Computed values

Within DFT (r2SCAN), Ti2MnIr in Fm-3m is found to have a shear modulus of 114 GPa, a Young's modulus of 293 GPa, a Poisson ratio of 0.28, a density of 10.2 g/cm³, a hydrostatic bulk modulus of 226 GPa and a universal anisotropy index of 0.31.

Interstitial Ga in zinc-blende GaAs in F-43m (in the growth that favours it most) was studied in r2SCAN with HSE06 band edges (remark: further charges may be stable), where its formation energy with Fermi level at valence band top (charge +2) equals 2.20 eV, its formation energy with Fermi level at valence band top (charge +1) equals 2.00 eV and its formation energy with Fermi level at valence band top (charge 0) equals 3.35 eV.

Within DFT (r2SCAN), MgZrN2 in I4_1/amd is found to have a mean on site force constant (Mg) of 131 N/m, a mean on site force constant (Zr) of 296 N/m and a mean on site force constant (N) of 204 N/m.

Cs3Pm2TbSe6 in C2/m was studied in r2SCAN+rVV10 shifted to the HSE06 gap, where its refractive index at long wavelengths equals 2.29, its electronic permittivity equals 5.24, its refractive index at 589 nm equals 2.44, its birefringence at long wavelengths equals 0.084, its birefringence at 589 nm equals 0.120 and its Abbe number equals 9.9.